Simulation summary

crystal	space group	method	result
rhombohedral potassium cerium titanium sulfide (K4Ce3TiS8)	R-3m	r2SCAN+rVV10	magnetic polarization J 0.11 T
trigonal cerium manganese iridium oxide (CeMnIrO6)	P-31c	r2SCAN+U	magnetic polarization J 0.21 T; spin polarisation at the Fermi level 99 %
orthorhombic Ti5In3 intermetallic	Cmmm	DFT-r2SCAN	magnetic polarization J 0.44 T; spin polarisation at the Fermi level 7 %
Mn2CoZn	P4mm	DFT-r2SCAN	magnetic polarization J 0.23 T; spin polarisation at the Fermi level 25 %
Ba5Co5O13Cl	C2/m	r2SCAN+U	magnetic polarization J 0.034 T
tetragonal TiV2Fe3 intermetallic	P4/mmm	DFT-r2SCAN	magnetic polarization J 0.31 T; spin polarisation at the Fermi level 15 %
Sc2CoNi3	R-3m	DFT-r2SCAN	magnetic polarization J 0.18 T; spin polarisation at the Fermi level -16 %
monoclinic sodium cerium manganese sulfide (Na3Ce2MnS6)	C2/m	DFT-r2SCAN	magnetic polarization J 0.26 T; spin polarisation at the Fermi level 100 %
orthorhombic Eu2PdZn intermetallic	Pmc21	DFT-r2SCAN	magnetic polarization J 1.62 T; spin polarisation at the Fermi level 23 %
tetragonal WMnCo2 intermetallic	P4/mmm	DFT-r2SCAN	magnetic polarization J 1.53 T; spin polarisation at the Fermi level 73 %
orthorhombic rubidium palladium uranium sulfide (RbPdU2S4)	Cmcm	DFT-r2SCAN	magnetic polarization J 0.30 T; spin polarisation at the Fermi level 100 %
hexagonal Zr2RuGa3 intermetallic	P63/mmc	DFT-r2SCAN	magnetic polarization J 0.088 T; spin polarisation at the Fermi level 53 %
rhombohedral hafnium ruthenium antimonide (Hf3Ru4Sb)	R-3m	DFT-r2SCAN	magnetic polarization J 0.081 T; spin polarisation at the Fermi level 90 %
Hf2Mn3Ge4	Fmmm	DFT-r2SCAN	magnetic polarization J 0.50 T; spin polarisation at the Fermi level 23 %
orthorhombic LaCo2Ni3 intermetallic	Cmmm	DFT-r2SCAN	magnetic polarization J 0.59 T; spin polarisation at the Fermi level -46 %
rhombohedral MgTi3Ir4 intermetallic	R-3m	DFT-r2SCAN	magnetic polarization J 0.17 T; spin polarisation at the Fermi level 66 %